Calculated properties

[r2SCAN] TiMn2B4 (space group Immm, #71): unit cell volume (14 atoms) = 119.0 Å³
[PET-OMat-S+D3(BJ) (machine-learned potential)] In2Ga2AlSb5 (space group C222, #21): unit cell volume = 1250 Å³, number of formula units Z = 4, volume per atom = 31.25 Å³